First-principles data

the Co-Pd compound CoPd$_7$ (Fm$\bar{3}$m) was studied in DFT-r2SCAN (remark: doubtful), where its magnetic moment equals 4.58 μB/formula unit. HfV2TiO8 (Cmm2) was studied in PW91 (remark: another spin order may be lower), where its magnetic moment per formula unit equals 1.99 μB. Within DFT-r2SCAN, the Au-Hf-In compound Au$_2$HfIn (Fm$\bar{3}$m) is found to have a net magnetic moment per formula unit of 0.00 μB. Within DFT-r2SCAN, titanium niobium oxide (Ti$_5$NbO$_{12}$) (C2/m) (remark: the magnetic order is undecided) is found to have a net moment of 0.94 μB per formula unit. gallium aluminum phosphide (GaAlP$_2$) (P$\bar{4}$m2) was studied in DFT-r2SCAN, where its net moment equals 0.00 μB per formula unit. Within r²SCAN+rVV10, C1 Cr2 F2 (R3m) is found to have a net moment of 0.00 μB per formula unit. Na2SrLaF8 (I-4m2) was studied in DFT-r2SCAN, where its magnetic moment equals 1.00 μB/formula unit. Within r²SCANh, strontium lead hafnium sulfide (SrPb$_2$Hf$_2$S$_7$) (Cmc2$_1$) is found to have a total magnetic moment of 0.00 μB per formula unit. Within DFT-r2SCAN, yttrium aluminum germanide (Y$_2$AlGe) (Amm2) is found to have a net moment per formula unit of 0.00 μB. Within DFT-r2SCAN, N4 O4 Ti6 Tl1 (P2$_1$/m) is found to have a magnetic moment of 0.00 μB/formula unit. KCo4Te4 (Amm2) was studied in DFT-r2SCAN, where its total magnetic moment equals 0.00 μB/formula unit. Within DFT-HSE06, B2 Be1 C2 (Cc) is found to have a total spin moment per formula unit of 0.00 μB. potassium barium manganese bromide (KBaMnBr$_5$) (C2/c) was studied in r²SCAN+U+rVV10, where its magnetic moment per formula unit equals 5.00 μB. rubidium rhenium oxide (RbRe$_2$O$_6$) (Fd$\bar{3}$m) was studied in DFT-r2SCAN, where its magnetic moment equals 2.96 μB per formula unit. Within r²SCAN+rVV10, barium thorium bromide (BaThBr$_6$) (C2/c) is found to have a magnetic moment of 0.00 μB/formula unit. zinc aluminum tin oxide (ZnAl$_2$SnO$_5$) (Cm) was studied in r²SCAN+rVV10, where its net moment equals 0.00 μB per formula unit. Within r²SCAN+rVV10, AgPb5Cl12 (C2/m) is found to have a total magnetic moment of 0.00 μB/formula unit. strontium manganese oxide (SrMnO$_2$) (P2/c) was studied in DFT-r2SCAN, where its total magnetic moment equals 0.00 μB/formula unit. Within BEEF-vdW, molybdenum manganese tin carbide (Mo$_3$MnSn$_2$C$_2$) (P3m1) (remark: another spin order may be lower) is found to have a total spin moment of 2.02 μB/formula unit. Within r²SCAN+rVV10, nickel zirconium selenide (NiZrSe$_5$) (P$\bar{1}$) is found to have a magnetic moment of 0.00 μB per formula unit. the Fe-Pt-Cu compound Fe$_3$Pt$_3$Cu$_2$ (Immm) was studied in DFT-r2SCAN, where its net moment equals 10.38 μB/formula unit. Ag16 Cu8 N1 P7 S32 (I$\bar{4}$) was studied in r²SCANh, where its magnetic moment equals 0.00 μB/formula unit. Within DFT-r2SCAN, Ba2RuSnO6 (P4/mmm) (remark: another spin order may be lower) is found to have a magnetic moment of 2.26 μB per formula unit. MnRhCoSi (F-43m) was studied in DFT-PBEsol, where its net moment equals 5.00 μB/formula unit. aluminum tungsten oxide (Al$_2$WO$_6$) (P6/mcc) was studied in r²SCAN0, where its magnetic moment equals 0.00 μB per formula unit. C1 Nb3 P1 (Cmcm) was studied in DFT-r2SCAN, where its total spin moment equals 0.00 μB per formula unit. hafnium tantalum carbide (Hf$_2$TaC$_3$) (Pnma) was studied in DFT-r2SCAN, where its total magnetic moment equals 0.00 μB per formula unit. Within DFT-HSE06, TlGaO2 (I-42d) is found to have a net moment of 0.00 μB per formula unit. B1 Ba1 Cu2 S4 (I$\bar{4}$2m) was studied in DFT-r2SCAN, where its net moment equals 0.58 μB per formula unit. Within DFT-r2SCAN, palladium bismuth antimonide (Pd$_4$BiSb$_{12}$) (P2$_1$) is found to have a magnetic moment per formula unit of 0.00 μB. Within DFT-r2SCAN, magnesium mercury zinc sulfide (MgHgZn$_2$S$_4$) (I$\bar{4}$) is found to have a magnetic moment of 0.00 μB per formula unit. the Co-Pt-Cu compound Co$_3$Pt$_2$Cu$_3$ (P4mm) was studied in AM05, where its total spin moment equals 6.01 μB per formula unit.